Calculated properties

Calculations on K3Ag3P2 [R-3m] with MACE-MPA-0 (machine-learned potential) yield a lowest zone-centre optic mode frequency (negative when imaginary) of 49.53 cm⁻¹.
Calculations on ZnHg$_{2}$MgCd$_{2}$S$_{6}$ [Cm] (-3% biaxial strain in the (001) plane, other dimensions held) with r²SCAN yield a lowest zone-centre optic mode frequency (negative when imaginary) of 10.25 cm⁻¹, a mean clamped-ion dielectric constant of 5.877 and a n$_{avg}$ (long-wavelength limit, mean over directions) of 2.424.
With AM05, we obtain for Hf2NbSb [P4/mmm] a lowest zone-centre optic mode frequency (negative when imaginary) of 97.54 cm⁻¹.
With PBEsol, we obtain for SnHgCu$_{2}$STe$_{3}$ [Cm] (at 4.5 GPa) a lowest zone-centre optic mode frequency (negative when imaginary) of 27.28 cm⁻¹.
Calculations on Au$_{2}$Pd$_{3}$Zr [Cmmm] (-1% biaxial strain in the (001) plane) with EAM (force field) yield a lowest zone-centre optic mode frequency (negative when imaginary) of 75.30 cm⁻¹.
With r²SCAN, we obtain for Sn$_{6}$Se$_{5}$Te [C2/m] a lowest zone-centre optic mode frequency (negative when imaginary) of -56.22 cm⁻¹.
With HSE06, we obtain for CdO [Fm-3m] (+2.4% biaxial strain in the (001) plane, other dimensions held) a lowest zone-centre optic mode frequency (negative when imaginary) of 183.2 cm⁻¹.
Calculations on CdZn5S4Se2 [P3m1] (+2.25% shear strain between [11-20] and [1-100]) with r²SCAN yield a lowest zone-centre optic mode frequency (negative when imaginary) of 29.18 cm⁻¹.
Calculations on InAgMg$_{2}$Se$_{4}$ [I$\bar{4}$2m] (+0.75% biaxial strain in the (100) plane) with PET-OMat-S (machine-learned potential) yield a lowest zone-centre optic mode frequency (negative when imaginary) of 43.14 cm⁻¹.
Calculations on AlSc$_{2}$K$_{3}$Sb$_{3}$H$_{3}$ [R3] with PBEsol yield a lowest zone-centre optic mode frequency (negative when imaginary) of 34.22 cm⁻¹, a mean clamped-ion dielectric constant of 6.771 and a n$_{avg}$ (long-wavelength limit, mean over directions) of 2.602.
With r2SCAN+D3(BJ), we obtain for H3SBr [R3m] (remark: doubtful: it relaxed to a cell whose proportions differ from the given one's by over 8%) a lowest zone-centre optic mode frequency (negative when imaginary) of 115.1 cm⁻¹.
Calculations on Mo$_{2}$NbW$_{6}$Ta$_{3}$ [Immm] with PET-OMat-S (machine-learned potential) yield a lowest zone-centre optic mode frequency (negative when imaginary) of 122.2 cm⁻¹.
With rVV10, we obtain for C$_{14}$H$_{16}$Ag$_{2}$N$_{6}$O$_{8}$ [P$\bar{1}$] (at 4 GPa) a lowest zone-centre optic mode frequency (negative when imaginary) of 49.08 cm⁻¹.
Calculations on RbTaO3 [R-3] with PBEsol yield a lowest zone-centre optic mode frequency (negative when imaginary) of 81.30 cm⁻¹, a mean clamped-ion dielectric constant of 3.614, a n$_{avg}$ (long-wavelength limit, mean over directions) of 1.901 and a Δn (n$_{e}$ − n$_{o}$) of -0.233.
Calculations on Co$_{3}$Fe$_{2}$Ge [P$\bar{3}$m1] with MACE-MPA-0 (machine-learned potential) yield a lowest zone-centre optic mode frequency (negative when imaginary) of 141.2 cm⁻¹.
With PBEsol, we obtain for Pt$_{2}$FeMn [I$\bar{4}$m2] a lowest zone-centre optic mode frequency (negative when imaginary) of 135.7 cm⁻¹.
With r²SCAN, we obtain for ZrCdAg$_{2}$S$_{4}$ [I$\bar{4}$2m] (-1.5% biaxial strain in the (100) plane) a lowest zone-centre optic mode frequency (negative when imaginary) of 33.69 cm⁻¹.
Calculations on Al$_{2}$CuCo [Cmme] with PBEsol yield a lowest zone-centre optic mode frequency (negative when imaginary) of 108.9 cm⁻¹.
With HSE06, we obtain for Be4CdTe5 [I-4m2] (+1.6% uniaxial strain along [001]) a lowest zone-centre optic mode frequency (negative when imaginary) of 42.63 cm⁻¹.
With HSE06, we obtain for BaYPt2 [P4/mmm] a lowest zone-centre optic mode frequency (negative when imaginary) of 50.69 cm⁻¹.
Calculations on GaInB$_{2}$As$_{4}$ [Amm2] (on the lattice of InGaB2P4) with HSE06 yield a lowest zone-centre optic mode frequency (negative when imaginary) of 14.10 cm⁻¹.
With PBEsol, we obtain for Li$_{4}$K$_{2}$AsSb [Pmm2] a lowest zone-centre optic mode frequency (negative when imaginary) of 66.65 cm⁻¹.
Calculations on AlInSc$_{2}$N$_{4}$ [Pm] (-1% uniaxial strain along [010]) with PBEsol yield a lowest zone-centre optic mode frequency (negative when imaginary) of 111.2 cm⁻¹, a mean clamped-ion dielectric constant of 6.444 and a n$_{avg}$ (long-wavelength limit, mean over directions) of 2.538.
With PBEsol, we obtain for TlHF2 [I4/mcm] a lowest zone-centre optic mode frequency (negative when imaginary) of 35.84 cm⁻¹.